Formula & Space group & Functional & Curie–Weiss temperature [K] \\
\hline
NaCoRuCl6 & C2 & r2SCAN+U & -1.7 \\
Mn$_{3}$Rb$_{2}$O$_{4}$ & C2/c, no. 15 & r²SCAN & -961 \\